First-principles data

At the DFT (r2SCAN) level, orthorhombic Al2Ga2N2PSb (No. 38) shows a unit cell volume (16 atoms) of 265.8 Å³.

According to MACE-MPA-0 (machine-learned potential), trigonal GeSiC2 (No. 156) has a unit cell volume of 45.98 Å³, a number of atoms in the cell of 4 and a volume per atom of 11.49 Å³.